| compound | space group | system | theory | remark | result |
|---|---|---|---|---|---|
| pentaniobium trisilicide (Nb5Si3) | I4/mcm, #140 | temp. 600 K | r2SCAN meta-GGA | - | median free path (heat carriers) 83 nm; median speed (heat carriers) 3.9 km/s; median lifetime (heat carriers) 22 ps |
| BaPt3In4 | R-3m, #166 | - | r2SCAN meta-GGA | - | colour CIELAB (L*) 85; colour CIELAB (a*) -2; colour CIELAB (b*) 18; colour CIELAB (C*) 18 |
| Co5Al3 | Cmmm, #65 | - | r2SCAN meta-GGA | - | mean Bader charge (Co) -1.17 e; mean Bader charge (Al) 1.95 e |
| CaCoO3 | P21/m, #11 | - | r2SCAN+U | - | hole mass (along b) 3.6 m_e; hole mass (at 4° from a) 6.1 m_e; hole mass (at 4° from the normal to the ab plane) 12 m_e |
| amorphous 29.9In2O3–40.3SnO2–22.1SiO2–7.8GeO2 (mol%) | - | - | r2SCAN+rVV10 | a learned potential made the glass; this method failed its lab check; its conductivities tend to be low | Allen-Feldman thermal conductivity (100 K) 0.380 W/(m K); Allen-Feldman thermal conductivity (150 K) 0.493 W/(m K); Allen-Feldman thermal conductivity (200 K) 0.570 W/(m K); Allen-Feldman thermal conductivity (250 K) 0.622 W/(m K); Allen-Feldman thermal conductivity (400 K) 0.704 W/(m K); Allen-Feldman thermal conductivity (500 K) 0.729 W/(m K) |
| CaIrGe3 | I4mm, #107 | - | DFT (PBEsol) | - | lowest optical phonon at the zone centre (negative if imaginary) 92.78 cm⁻¹; resistivity from phonons at 300 K (in the basal plane) 35.15 μΩ cm; resistivity from phonons at 300 K (along c) 22.97 μΩ cm; electron-phonon coupling constant λ 0.471; electrons' mean free path at 300 K 7.102 nm |
| YMg3P3 | P63/mmc, #194 | - | r2SCAN meta-GGA | - | nearest neighbours (Mg–P) 2.41 Å; nearest neighbours (Y–P) 2.90 Å |
| Cd3HgZn2Te6 | P3m1, #156 | pressure: 1.5 GPa | r2SCAN meta-GGA | - | volume 32.0 Å³ per atom |
| NbPt2Zn | P4/mmm, #123 | - | r2SCAN meta-GGA | - | field gradient Vzz (Zn) -0.29 ×10²¹ V/m²; field gradient's asymmetry (Zn) 0.00; quadrupole coupling size (Zn) 0.841 MHz; highest NQR line (Zn) 0.252 MHz |
| TlMnUS3 | Cmcm | - | r2SCAN meta-GGA | - | electrons per atom (filled shells, U 5f) 3.1; band centre from the Fermi level (filled shells, U 5f) -0.65 eV; electrons per atom (filled shells, S 3p) 4.6; band centre from the Fermi level (filled shells, S 3p) -3.83 eV |
| TlPaGeO5 | C2/c, #15 | - | HSE06 hybrid DFT | - | computed band gap 4.14 eV |
| Ag2Si | R-3m, #166 | - | AM05 | - | volume 16.7 Å³ per atom |
| LaAlO3/CaTiO3 heterojunction grown on LSAT(001) | - | - | a dielectric-dependent hybrid + spin-orbit coupling | this method failed a lab check: barrier for electrons | electron barrier from the first layer into the second -1.472 eV |
| RhIrB | P21/m | - | r2SCAN meta-GGA | - | states at the Fermi level per eV per atom of its element (Rh 4d) 0.89; states at the Fermi level per eV per atom of its element (Ir 5d) 0.63; states at the Fermi level per eV per atom of its element (B 2p) 0.090 |
| CaRhPt2B | P4/mmm | - | r2SCAN meta-GGA | - | unscreened plasma energy of free electrons 2.16 eV; least unscreened plasma energy over polarisations 1.79 eV; lowest plasmon 13.72 eV; sunlight absorbed by an opaque piece 42 %; daylight through a 10 nm film 15 %; width of hyperbolic range 0.00 eV |
| Sc3CSb | Cmcm, #63 | - | r2SCAN meta-GGA | - | states at Fermi level with spin-orbit coupling 0.67 per eV per atom |
| AgCuZnSnTe4 | I-4, #82 | temp. 300 K | r2SCAN+rVV10 | - | frequency below which heat is carried in 100 nm grains (50%) 38 cm-1; frequency below which heat is carried in 100 nm grains (90%) 81 cm-1 |
| amorphous In34Sn34Zn32 oxide | - | - | r2SCAN+rVV10 | a learned potential made the glass | Cahill-Pohl minimum thermal conductivity at 300 K 0.93 W/(m K); Cahill-Pohl minimum thermal conductivity at high temperature 1.0 W/(m K); longitudinal speed of sound 5.03 km/s; transverse speed of sound 2.55 km/s |
| cubic SrS(100) covered by hexagonal V2AlC(10-10) | - | - | r2SCAN+rVV10 | this method failed a lab check: work of separation | work of separation 0.60 J/m² |
| Ti3InB | Pm-3m | - | r2SCAN meta-GGA | - | bulk modulus 131 GPa |
| PtAu6In | Amm2 | - | r2SCAN meta-GGA | - | formation energy -0.09 eV per atom |
| K2GaAlO4 | P2/m, #10 | - | DFT-LDA | doubtful | hole mass (harmonic mean over directions) 1.372 m_e |
| SrCaSn2O6 | Imm2, #44 | - | SevenNet-0+D3(BJ) (machine-learned potential) | - | lowest optical phonon at the zone centre (negative if imaginary) -27.65 cm⁻¹ |
| Ce(CO3)F | P-62c | - | r2SCAN+U | - | site moments (Ce) 0.95 μB |